Compound & Symmetry & Method & Result \\
\hline
Li$_3$SmDy$_2$Se$_6$ & C2/m & r²SCAN & density of states effective mass for electrons 1.1 mₑ; N$_C$ (300 K) 3.1e+19 cm⁻³; splitting between the lowest and second-lowest conduction bands 0.55 eV; hole eff. mass 0.76 mₑ; density-of-states mass m$_d$* for holes 2.0 mₑ; VB effective density of states at 300 K 7.3e+19 cm⁻³ \\
Li4HoSc3Se8 & R-3m & r²SCAN & density of states effective mass for electrons 1.3 mₑ; N$_C$ (300 K) 3.6e+19 cm⁻³; splitting between the lowest and second-lowest conduction bands 0.00 eV; hole eff. mass 0.67 mₑ; density-of-states mass m$_d$* for holes 1.7 mₑ; VB effective density of states at 300 K 5.7e+19 cm⁻³ \\
K$_2$AcNpTe$_4$ & P2/m & r2SCAN+rVV10 & density of states effective mass for electrons 1.2 mₑ; N$_C$ (300 K) 3.2e+19 cm⁻³; gap to the next-higher conduction band in the same spin channel 0.04 eV; hole eff. mass 1.9 mₑ; density-of-states mass m$_d$* for holes 1.9 mₑ; VB effective density of states at 300 K 6.6e+19 cm⁻³ \\
Sr8Cr3RuO16 & I422 & r2SCAN+U & density of states effective mass for electrons 21 mₑ; N$_C$ (300 K) 2.4e+21 cm⁻³; gap to the next-higher conduction band in the same spin channel 0.29 eV; energy of the opposite-spin conduction band minimum above the CBM 0.00 eV; hole eff. mass 2.4 mₑ; density-of-states mass m$_d$* for holes 1.9 mₑ \\
Rb$_3$Al$_2$Bi$_3$ & Cmcm & r2SCAN+rVV10 & density of states effective mass for electrons 0.97 mₑ; N$_C$ (300 K) 2.4e+19 cm⁻³; splitting between the lowest and second-lowest conduction bands 0.61 eV; hole eff. mass 0.52 mₑ; density-of-states mass m$_d$* for holes 0.68 mₑ; VB effective density of states at 300 K 1.4e+19 cm⁻³ \\
Rb$_2$VF$_5$ & P4/mmm & r2SCAN+U & density of states effective mass for electrons 28 mₑ; N$_C$ (300 K) 3.7e+21 cm⁻³; gap to the next-higher conduction band in the same spin channel 1.23 eV; VB1–VB2 splitting in the spin channel of the VBM 0.00 eV \\
CuMnGaSe$_3$ & Cm & r²SCAN & density of states effective mass for electrons 0.20 mₑ; N$_C$ (300 K) 2.2e+18 cm⁻³; gap to the next-higher conduction band in the same spin channel 0.71 eV; hole eff. mass 0.91 mₑ; density-of-states mass m$_d$* for holes 3.0 mₑ; VB effective density of states at 300 K 1.3e+20 cm⁻³ \\
NH4NaNi3(P2O7)2·2H2O & C2/c & r2SCAN+U & density of states effective mass for electrons 31 mₑ; N$_C$ (300 K) 4.3e+21 cm⁻³; gap to the next-higher conduction band in the same spin channel 0.00 eV; hole eff. mass 27 mₑ; density-of-states mass m$_d$* for holes 14 mₑ; VB effective density of states at 300 K 1.3e+21 cm⁻³ \\
LiSH & Ama2 & r²SCAN & density of states effective mass for electrons 0.56 mₑ; N$_C$ (300 K) 1e+19 cm⁻³; splitting between the lowest and second-lowest conduction bands 0.21 eV; hole eff. mass 1.1 mₑ; density-of-states mass m$_d$* for holes 1.3 mₑ; VB effective density of states at 300 K 3.7e+19 cm⁻³ \\
Cs$_6$HgCl$_8$ & R$\bar{3}$ & r2SCAN+rVV10 & density of states effective mass for electrons 2.5 mₑ; N$_C$ (300 K) 1e+20 cm⁻³; splitting between the lowest and second-lowest conduction bands 2.06 eV; density-of-states mass m$_d$* for holes 27 mₑ; VB effective density of states at 300 K 3.6e+21 cm⁻³; VB1–VB2 splitting 0.00 eV \\
TlNiCoCl$_6$ & P312 & r2SCAN+U+rVV10 & density of states effective mass for electrons 6.1 mₑ; N$_C$ (300 K) 3.8e+20 cm⁻³; gap to the next-higher conduction band in the same spin channel 0.02 eV; energy of the opposite-spin conduction band minimum above the CBM 0.00 eV; hole eff. mass 1.2 mₑ; density-of-states mass m$_d$* for holes 1.1 mₑ \\
Rb$_2$CeCuF$_8$ & P$\bar{1}$ & r²SCAN & density of states effective mass for electrons 16 mₑ; N$_C$ (300 K) 1.7e+21 cm⁻³; gap to the next-higher conduction band in the same spin channel 0.04 eV; energy of the opposite-spin conduction band minimum above the CBM 0.02 eV; hole eff. mass 21 mₑ; density-of-states mass m$_d$* for holes 10 mₑ \\
Sr2FeScAsO3 & P4/nmm & r²SCAN & density of states effective mass for electrons 2.1 mₑ; N$_C$ (300 K) 7.4e+19 cm⁻³; gap to the next-higher conduction band in the same spin channel 0.08 eV; hole eff. mass 1.0 mₑ; density-of-states mass m$_d$* for holes 1.4 mₑ; VB effective density of states at 300 K 4.4e+19 cm⁻³ \\
Cs$_4$NaNp$_3$O$_{12}$ & Immm & r²SCAN & density of states effective mass for electrons 17 mₑ; N$_C$ (300 K) 1.7e+21 cm⁻³; gap to the next-higher conduction band in the same spin channel 0.53 eV; energy of the opposite-spin conduction band minimum above the CBM 0.01 eV; density-of-states mass m$_d$* for holes 14 mₑ; VB effective density of states at 300 K 1.3e+21 cm⁻³ \\
Ba$_2$ThS$_4$ & Pbam & r2SCAN+rVV10 & density of states effective mass for electrons 0.74 mₑ; N$_C$ (300 K) 1.6e+19 cm⁻³; splitting between the lowest and second-lowest conduction bands 0.30 eV; hole eff. mass 2.3 mₑ; density-of-states mass m$_d$* for holes 3.0 mₑ; VB effective density of states at 300 K 1.3e+20 cm⁻³ \\
Co2PdRhO6 & R3 & r2SCAN+U & density of states effective mass for electrons 8.8 mₑ; N$_C$ (300 K) 6.5e+20 cm⁻³; gap to the next-higher conduction band in the same spin channel 0.08 eV; energy of the opposite-spin conduction band minimum above the CBM 0.04 eV; hole eff. mass 2.3 mₑ; density-of-states mass m$_d$* for holes 4.3 mₑ \\
BSe$_2$ & P2$_1$/c & r2SCAN+rVV10 & density of states effective mass for electrons 5.5 mₑ; N$_C$ (300 K) 3.2e+20 cm⁻³; splitting between the lowest and second-lowest conduction bands 0.00 eV; hole eff. mass 2.7 mₑ; density-of-states mass m$_d$* for holes 3.6 mₑ; VB effective density of states at 300 K 1.7e+20 cm⁻³ \\
C16H19NO3 & P-1 & r2SCAN+rVV10 & density of states effective mass for electrons 5.1 mₑ; N$_C$ (300 K) 2.9e+20 cm⁻³; splitting between the lowest and second-lowest conduction bands 0.09 eV; hole eff. mass 22 mₑ; density-of-states mass m$_d$* for holes 11 mₑ; VB effective density of states at 300 K 9.6e+20 cm⁻³ \\
Ga$_4$TiO$_8$ & C2/m & r²SCAN & density of states effective mass for electrons 2.1 mₑ; N$_C$ (300 K) 7.9e+19 cm⁻³; splitting between the lowest and second-lowest conduction bands 0.79 eV; hole eff. mass 5.1 mₑ; density-of-states mass m$_d$* for holes 6.4 mₑ; VB effective density of states at 300 K 4e+20 cm⁻³ \\
ZrCuSiAs-type LaMnAsO & - & r²SCAN & density of states effective mass for electrons 8.4 mₑ; N$_C$ (300 K) 6.1e+20 cm⁻³; gap to the next-higher conduction band in the same spin channel 0.00 eV; hole eff. mass 0.72 mₑ; density-of-states mass m$_d$* for holes 2.4 mₑ; VB effective density of states at 300 K 9.2e+19 cm⁻³ \\
CsAgOsCl6 & C2 & r2SCAN+rVV10 & density of states effective mass for electrons 18 mₑ; N$_C$ (300 K) 2e+21 cm⁻³; gap to the next-higher conduction band in the same spin channel 0.00 eV; hole eff. mass 4.6 mₑ; density-of-states mass m$_d$* for holes 6.9 mₑ; VB effective density of states at 300 K 4.6e+20 cm⁻³ \\
C$_{10}$H$_9$BrRu & P2$_1$/m & r2SCAN+rVV10 & density of states effective mass for electrons 8.0 mₑ; N$_C$ (300 K) 5.7e+20 cm⁻³; splitting between the lowest and second-lowest conduction bands 0.00 eV; hole eff. mass 18 mₑ; density-of-states mass m$_d$* for holes 19 mₑ; VB effective density of states at 300 K 2.1e+21 cm⁻³ \\
YCuF$_6$ & R$\bar{3}$ & r²SCAN & density of states effective mass for electrons 34 mₑ; N$_C$ (300 K) 5e+21 cm⁻³; gap to the next-higher conduction band in the same spin channel 0.00 eV; hole eff. mass 22 mₑ; density-of-states mass m$_d$* for holes 19 mₑ; VB effective density of states at 300 K 2.1e+21 cm⁻³ \\
NaSm$_3$GeS$_7$ & P6$_3$ & r²SCAN & density of states effective mass for electrons 1.5 mₑ; N$_C$ (300 K) 4.5e+19 cm⁻³; splitting between the lowest and second-lowest conduction bands 0.26 eV; hole eff. mass 1.7 mₑ; density-of-states mass m$_d$* for holes 2.3 mₑ; VB effective density of states at 300 K 8.9e+19 cm⁻³ \\
CaCuF$_4$ & I4/mcm & r²SCAN & density of states effective mass for electrons 38 mₑ; N$_C$ (300 K) 5.9e+21 cm⁻³; gap to the next-higher conduction band in the same spin channel 0.00 eV; hole eff. mass 33 mₑ; density-of-states mass m$_d$* for holes 16 mₑ; VB effective density of states at 300 K 1.7e+21 cm⁻³ \\
La$_3$MnGaS$_7$ & P6$_3$ & r²SCAN & density of states effective mass for electrons 7.6 mₑ; N$_C$ (300 K) 5.2e+20 cm⁻³; gap to the next-higher conduction band in the same spin channel 0.00 eV; hole eff. mass 4.6 mₑ; density-of-states mass m$_d$* for holes 6.7 mₑ; VB effective density of states at 300 K 4.3e+20 cm⁻³ \\
NiCr$_2$S$_4$ & C2/m & r²SCAN & density of states effective mass for electrons 1.8 mₑ; N$_C$ (300 K) 6.1e+19 cm⁻³; gap to the next-higher conduction band in the same spin channel 0.27 eV; hole eff. mass 1.3 mₑ; density-of-states mass m$_d$* for holes 1.9 mₑ; VB effective density of states at 300 K 6.7e+19 cm⁻³ \\
Cs$_2$AsS$_5$ & P$\bar{1}$ & r2SCAN+rVV10 & density of states effective mass for electrons 1.6 mₑ; N$_C$ (300 K) 5.3e+19 cm⁻³; splitting between the lowest and second-lowest conduction bands 0.26 eV; hole eff. mass 2.5 mₑ; density-of-states mass m$_d$* for holes 3.1 mₑ; VB effective density of states at 300 K 1.4e+20 cm⁻³ \\